DFT results

We ran r2SCAN+rVV10 on tetragonal Ca2ZnN2 (110) on orthorhombic AlGaN2 (010) [wurtzite (10-10)] and found that its work of separation is 1.25 J/m2, its shortest interatomic distance across the interface is 2.19 Å and its interface dipole Δ is -2.27 eV.
When P63/mmc V2AlC(0001) on Pnma PtGe(001) is calculated with r2SCAN+rVV10, the work of separation is 3.72 J/m2, the shortest interatomic distance across the interface is 2.39 Å and the interfacial contact potential is 0.14 eV.